Task: estimate the DFT (r2SCAN) result for CuIrNi$_{2}$ [No. 65].
Answer: bulk modulus 239 GPa

Q: What does r2SCAN+D3(BJ) give for ZnSe [No. 194] (remark: doubtful: it includes the strain energy of another functional's geometry)?
A: The relative energy vs. the sphalerite-type polymorph is 311.4 meV atom⁻¹.

Q: What does HSE06+D3(BJ) give for SeS$_{2}$ [No. 164]?
A: The calculated E$_{g}$ is 1.11 eV.

Task: estimate the r2SCAN+rVV10 result for monoclinic ZrTe$_{3}$(001) grown on tetragonal Ta$_{2}$Ni(101).
Answer: work of separation W$_{sep}$ 2.65 J m-2, shortest interatomic distance across the interface 2.40 Å and ΔΦ (ZrTe$_{3}$ relative to Ta$_{2}$Ni) 0.33 eV

Q: What does r2SCAN+U give for CrInSr$_{3}$O$_{6}$ [No. 167]?
A: The Bader partial charge averaged over Sr sites is 1.59 e, the Bader partial charge averaged over In sites is 1.80 e, the Bader partial charge averaged over Cr sites is 1.78 e and the Bader partial charge averaged over O sites is -1.39 e.

Task: estimate the r2SCAN+rVV10 result for C$_{34}$H$_{28}$CoN$_{4}$O$_{10}$ [No. 2].
Answer: closest H–O contact distance 0.99 Å, closest H–C contact distance 1.08 Å, closest N–H contact distance 1.09 Å, closest C–O contact distance 1.25 Å, shortest C–C distance 1.34 Å and closest N–C contact distance 1.34 Å

Q: What does DFT (r2SCAN) give for IrLaSb [No. 62]?
A: The Bader partial charge averaged over La sites is 1.51 e, the Bader partial charge averaged over Ir sites is -1.37 e and the Bader partial charge averaged over Sb sites is -0.14 e.

Q: What does DFT (r2SCAN) give for Mo$_{5}$Ge$_{3}$ [No. 140]?
A: The Bader volume averaged over Mo sites is 14.9 Å3 and the Bader volume averaged over Ge sites is 15.2 Å3.